First-principles data

Sn/3C-SiC(110) | r²SCAN with HSE06 band edges (remark: this method failed its lab check) | Ec − EF at the interface 0.43 eV | EF − Ev at the interface 1.79 eV
Zr2ZnO in P63/mmc | r2SCAN | ΔEf -1.38 eV atom⁻¹